Calculations on a Ca self-interstitial in orthorhombic SnCa2 with HSE06 (remark: further charges may be stable) yield a (2+/+) defect level above the top of the valence band of 0.36 eV, a (2+/+) defect level below the bottom of the conduction band of 0.03 eV, a (+/0) defect level above the top of the valence band of 0.39 eV and a (+/0) defect level below the bottom of the conduction band of 0.00 eV.

Calculations on a vanadium self-interstitial in V2O5 (C2/m) with HSE06 (remark: further charges may be stable) yield a (5+/3+) defect level above the top of the valence band of 1.42 eV, a (5+/3+) defect level below the bottom of the conduction band of 1.71 eV, a (3+/2+) defect level above the top of the valence band of 1.99 eV, a (3+/2+) defect level below the bottom of the conduction band of 1.15 eV, a (2+/+) defect level above the top of the valence band of 2.68 eV and a (2+/+) defect level below the bottom of the conduction band of 0.46 eV.

Calculations on the complex formed by a substitutional Al impurity at the Si site and a substitutional Al impurity at the Si site in ZrSiO4 (I41/amd) with HSE06 yield a (0/2-) defect level above the top of the valence band of 1.16 eV and a (0/2-) defect level below the bottom of the conduction band of 5.29 eV.

With r2SCAN with HSE06 band edges, we obtain for a Ti vacancy in Ti3WP6O24 (R3) (Wyck. 3a, frac. coords. 0 0 0.22) (remark: further charges may be stable) a (3-/4-) defect level above the top of the valence band of 2.48 eV and a (3-/4-) defect level below the bottom of the conduction band of 1.45 eV.

Calculations on a substitutional P impurity at the Se site in InGeSe (R-3m) with HSE06 yield a (0/-) defect level above the top of the valence band of 0.02 eV and a (0/-) defect level below the bottom of the conduction band of 0.72 eV.

Calculations on Te on the Ga site in AlGaTe3 (Cc) with DD-RSH-CAM (remark: further charges may be stable) yield a (-/2-) defect level above the top of the valence band of 1.40 eV, a (-/2-) defect level below the bottom of the conduction band of 0.20 eV, a (2-/3-) defect level above the top of the valence band of 1.49 eV and a (2-/3-) defect level below the bottom of the conduction band of 0.11 eV.

Calculations on a Te vacancy in Zn2MoO7Te (P21) with r2SCAN with HSE06 band edges (remark: further charges may be stable) yield a (2-/3-) defect level above the top of the valence band of 3.36 eV, a (2-/3-) defect level below the bottom of the conduction band of 1.44 eV, a (3-/4-) defect level above the top of the valence band of 3.38 eV and a (3-/4-) defect level below the bottom of the conduction band of 1.42 eV.

Calculations on a substitutional N impurity at the O site in cubic V2HfO7 (Pa-3) (site multiplicity 4, Wyckoff letter b, coordinates 0.5, 0.5, 0.5) with HSE06 yield a (+/0) defect level above the top of the valence band of 1.50 eV, a (+/0) defect level below the bottom of the conduction band of 2.64 eV, a (0/-) defect level above the top of the valence band of 1.89 eV and a (0/-) defect level below the bottom of the conduction band of 2.26 eV.

Calculations on a substitutional F impurity at the Se site in RhSbSe (P213) with HSE06 (remark: further charges may be stable) yield a (+/0) defect level above the top of the valence band of 1.14 eV and a (+/0) defect level below the bottom of the conduction band of 0.05 eV.

Calculations on O vacancy in LiNbO3-type ZnTiO3 (R3c) with DD-RSH-CAM (remark: further charges may be stable) yield a (2+/0) defect level above the top of the valence band of 4.06 eV, a (2+/0) defect level below the bottom of the conduction band of 1.62 eV and a (0/-) defect level above the top of the valence band of 4.32 eV.

Calculations on interstitial H in InNbO4 (C2/m) with DD-RSH-CAM yield a (+/0) defect level above the top of the valence band of 4.73 eV and a (+/0) defect level below the bottom of the conduction band of 1.77 eV.

With r2SCAN with HSE06 band edges, we obtain for a Cu vacancy in Al3CuAs2Se2 (P-4m2) a (0/-) defect level above the top of the valence band of 0.14 eV and a (0/-) defect level below the bottom of the conduction band of 1.89 eV.

Calculations on a Ba vacancy in Hf3Ba2O8 (C2/m) with r2SCAN with HSE06 band edges yield a (4+/3+) defect level above the top of the valence band of 0.22 eV, a (4+/3+) defect level below the bottom of the conduction band of 5.48 eV, a (-/2-) defect level above the top of the valence band of 1.55 eV and a (-/2-) defect level below the bottom of the conduction band of 4.15 eV.

Calculations on an O vacancy in SnHf3Sr4O12 (P-1) (site multiplicity 2, Wyckoff letter i, coordinates 0.43, 0.51, 0.75) with r2SCAN with HSE06 band edges (remark: further charges may be stable) yield a (2+/+) defect level above the top of the valence band of 2.92 eV, a (2+/+) defect level below the bottom of the conduction band of 3.01 eV, a (+/0) defect level above the top of the valence band of 2.98 eV and a (+/0) defect level below the bottom of the conduction band of 2.95 eV.

Calculations on a substitutional P impurity at the S site in Se2S (C2) with r2SCAN+rVV10 with HSE06 band edges yield a (0/-) defect level above the top of the valence band of 0.82 eV and a (0/-) defect level below the bottom of the conduction band of 1.23 eV.

Calculations on Ti on Ca's site in Ca2TiO4 (Pnma) (site 4a at 0 0 0) with r2SCAN with HSE06 band edges (remark: further charges may be stable) yield a (2+/+) defect level above the top of the valence band of 3.02 eV, a (2+/+) defect level below the bottom of the conduction band of 2.81 eV, a (+/0) defect level above the top of the valence band of 4.53 eV, a (+/0) defect level below the bottom of the conduction band of 1.30 eV, a (0/-) defect level above the top of the valence band of 5.67 eV and a (0/-) defect level below the bottom of the conduction band of 0.17 eV.

Calculations on the complex formed by an Al vacancy and a substitutional Be impurity at the Al site in AlN with HSE06 (remark: Be_Al–v_Al can rearrange into a lower defect) yield a (0/-) defect level above the top of the valence band of 1.53 eV, a (0/-) defect level below the bottom of the conduction band of 4.06 eV, a (-/2-) defect level above the top of the valence band of 2.28 eV, a (-/2-) defect level below the bottom of the conduction band of 3.32 eV, a (2-/3-) defect level above the top of the valence band of 2.85 eV and a (2-/3-) defect level below the bottom of the conduction band of 2.75 eV.

Calculations on a substitutional Cl impurity at the O site in beta-VAgO3 (Cm) (Wyck. 2a, frac. coords. 0.43 0 0.85) with r2SCAN with HSE06 band edges (remark: further charges may be stable) yield a (+/0) defect level above the top of the valence band of 1.43 eV and a (+/0) defect level below the bottom of the conduction band of 1.42 eV.

With HSE06, we obtain for Ag on As's site in Rb2AgAs3Se6 (P21/c) (site 4e at 0.28 0.09 0.65) a (0/-) defect level above the top of the valence band of 1.00 eV, a (0/-) defect level below the bottom of the conduction band of 1.14 eV, a (-/2-) defect level above the top of the valence band of 1.10 eV and a (-/2-) defect level below the bottom of the conduction band of 1.04 eV.

Calculations on a substitutional Cl impurity at the O site in MoWO6 (Amm2) (Wyck. 4e, frac. coords [0.5, 0.24, 0.34]) with HSE06 (remark: further charges may be stable) yield a (+/0) defect level above the top of the valence band of 2.29 eV and a (+/0) defect level below the bottom of the conduction band of 0.44 eV.

Calculations on Al on Hf's site next to Lu on Hf's site in monoclinic HfO2 (P21/c) with r2SCAN (remark: the host may rearrange around Al_Hf–Lu_Hf(0)) yield a (0/2-) defect level above the top of the valence band of 0.43 eV.

Calculations on a substitutional Cl impurity at the S site in DyPS4 (I41/acd) (32g (0.09, 0.11, 0.0)) with HSE06 (remark: 4f levels left out) yield a (+/-) defect level above the top of the valence band of 1.84 eV and a (+/-) defect level below the bottom of the conduction band of 1.37 eV.

Calculations on a Mg vacancy in Ga2MgSiAs4 (I-42m) with DD-RSH-CAM yield a (-/2-) defect level above the top of the valence band of 0.77 eV and a (-/2-) defect level below the bottom of the conduction band of 0.94 eV.

Calculations on Mg on B's site next to Si on B's site in BN (F-43m) with PBE0 yield a (+/0) defect level above the top of the valence band of 0.50 eV.